- orthorhombic PtSi [Pnma]: r2SCAN unit cell volume (8 atoms) 120.8 Å³, volume per atom 15.10 Å³
- MoReS2Te2 [Imm2]: PBEsol volume of the conventional unit cell 512.0 Å³, number of formula units Z 4
- IrRhCo10Ni2 [Pm]: SevenNet-l3i5 (machine-learned potential) unit-cell volume (Z = 1) 162.3 Å³
- LaGd2SnO [P4/mmm]: r2SCAN (remark: not the ground state) unit cell volume (Z = 1) 119.7 Å³
- Ti2NbCu [P4/mmm]: PBE unit cell volume (4 atoms) 64.24 Å³
- Na2GeReO6 [P21/c]: r2SCAN volume of the conventional unit cell 207.0 Å³, number of atoms in the cell 20
- SnHfSi2O8 [Pmmm]: MACE-MPA-0 (machine-learned potential) cell volume V (12 atoms) 125.7 Å³
- epsilon-iron monosilicide: PBE volume of the conventional unit cell (8 atoms) 88.96 Å³, volume per atom 11.12 Å³
- Au3Tl2Bi [P3m1]: PBE conventional cell volume 159.7 Å³, number of atoms in the cell 6
- ordered BeCd0.5Hg0.5Te2 [I-4]: PBEsol cell volume V (16 atoms) 437.3 Å³
- CuSeO4 (copper selenate) [P21/m]: r2SCAN+rVV10 unit-cell volume (12 atoms) 142.6 Å³, volume per atom 11.88 Å³
- Ag2SbAlSe4 [I-4]: r2SCAN unit cell volume (Z = 2) 444.1 Å³
- MgSc2S4 (magnesium scandium sulfide) [Fd-3m]: PBEsol volume of the unit cell 1186 Å³, number of atoms in the cell 56
- TiRu2In [Fm-3m]: rev-vdW-DF2 volume of the unit cell 250.5 Å³, number of atoms in the cell 16
- β-Nb2N [P-31m]: PBEsol unit-cell volume (9 atoms) 118.5 Å³, volume per atom 13.17 Å³
- ordered Sr0.5Ca1.5ZnAs2 [Amm2]: PBEsol volume of the unit cell 563.3 Å³, number of atoms in the cell 20
- Ga2Al3As3Sb2 [Imm2]: HSE06 cell volume (20 atoms) 507.0 Å³
- NbSi2C3 [I-4m2]: AM05 volume of the conventional unit cell 139.0 Å³, number of atoms in the cell 12, volume per atom 11.59 Å³
- Li2In3 [P4/mmm]: r2SCAN unit cell volume (10 atoms) 208.1 Å³
- Y2PBr2 [R-3m]: vdW-DF3-opt2 unit cell volume (hexagonal axes, Z = 3) 398.4 Å³
- BiMg4Al3Cr4S16 [P2/m]: r2SCAN volume of the conventional unit cell 549.6 Å³, number of formula units Z 1, volume per atom 19.63 Å³
- layered perovskite lanthanum dititanate [P21]: LDA volume of the unit cell 533.3 Å³, number of formula units Z 4
- AlB3N4 [Imm2]: LDA unit cell volume 160.3 Å³, number of formula units Z 2, volume per atom 10.02 Å³
- ThZr3Ir4 [Pmm2]: r2SCAN unit cell volume 158.0 Å³, number of atoms in the cell 8